DFT results

| crystal | symmetry | method | result |
|---|---|---|---|
| Y4MgAl12 | Im-3m | r2SCAN meta-GGA | cell volume (34 atoms) 677.6 Å³ |
| In$_2$AlSb$_3$ | I$\bar{4}$m2 | r2SCAN meta-GGA | cell volume (Z = 2) 398.5 Å³ |